- MgAg2SnSSe3 (Cm, no. 8): r²SCAN volume of the conventional unit cell (Z = 2) 423.4 Å³
- VCo (Pm-3m, no. 221): HSE volume of the conventional unit cell 24.54 Å³, number of atoms in the cell 2, volume per atom 12.27 Å³
- LaNi12 (I4/mmm, no. 139): r²SCAN volume of the conventional unit cell (26 atoms) 318.2 Å³, volume per atom 12.24 Å³
- K4ZnTe3O12 (R-3m, no. 166): r²SCAN volume of the conventional unit cell (hexagonal axes) 867.0 Å³, number of atoms in the cell 60